Calculated properties

orthorhombic lead oxide PbO [No. 62], atomically thin sheet, 2-layer-thick film by r2SCAN+rVV10 => electron effective mass 0.30 m0
monoclinic S [No. 14], under an applied pressure of 2 GPa by rev-vdW-DF2 (remark: doubtful) => electron effective mass 1.40 m0
cubic KSbF₆ [No. 225], +1% uniaxial strain parallel to [001] by DFT-r2SCAN => electron effective mass 1.07 m0
BaGa4O7 [Pmn21] by DFT-r2SCAN => electron effective mass 0.36 m0
orthorhombic lead gallium oxide PbGa₂O₄ [No. 40] by DFT-r2SCAN => electron effective mass 1.20 m0
rhombohedral NaCePo₂ [No. 166] by r2SCAN+rVV10 => electron effective mass 18.00 m0
orthorhombic acetic acid (C₂H₄O₂) by r2SCAN+rVV10 => electron effective mass 9.90 m0
tetragonal C₁₂H₁₂Ag₂N₈Zn [No. 114] by r2SCAN+rVV10 => electron effective mass 4.30 m0
orthorhombic cesium telluride Cs₂Te₃ [No. 36] by DFT-PBEsol => electron effective mass 0.58 m0
triclinic Mg₄Zn₂Te₃S₃ [No. 1] by DFT-PBEsol => electron effective mass 0.18 m0
triclinic LiCuGa₂SeS₃ [No. 1] by rMS-RPBEl => electron effective mass 0.23 m0
tetragonal BaBiSe₂F [No. 129], +1.5% strain along [110], no Poisson relaxation by DFT-r2SCAN => electron effective mass 0.16 m0